DFT results

At the GGA-PBEsol level, lanthanum yttrium molybdenum oxide (La2YMoO6) (P1) (remark: not the ground state) shows a unit cell volume of 301.6 Å³ and a number of atoms in the cell of 20.
At the revTPSS level, tantalum vanadium silicide (Ta2V3Si) (P6_3/mmc) shows a unit cell volume (Z = 2) of 172.2 Å³ and a volume per atom of 14.35 Å³.
According to r²SCAN, delta-Ni2Si has a unit cell volume (12 atoms) of 127.8 Å³.
According to r2SCAN+rVV10, Ta3Bi5 (P-3m1) has a unit cell volume (Z = 10) of 2302 Å³ and a volume per atom of 28.77 Å³.